Calculated properties

Compound	Space group	System	Theory	Remark	E_f (close antisite pair) [eV]
LaNbO3(TeO3)	P-1	Nb and Te on each other's sites, charge: 0	DFT (r2SCAN)	-	1.18
anti-Ruddlesden–Popper Ba4As2O	I4/mmm	As and Ba on each other's sites, charge: 0	r2SCAN+rVV10	-	5.44
Ta12MoO33	C2	Mo and Ta on each other's sites, charge: 0	DFT (r2SCAN)	-	1.22
C14 YRu2	-	Ru_Y + Y_Ru antisite pair, charge: 0	DFT (r2SCAN)	-	3.15
2H-YCuO2	-	Cu_Y + Y_Cu antisite pair, charge: 0	DFT (r2SCAN)	ends as another defect, in which an exchanged atom lies far from the site that it was given	2.94
Sr3Al2Si2	Immm	Al_Si + Si_Al antisite pair, charge: 0	DFT (r2SCAN)	-	0.45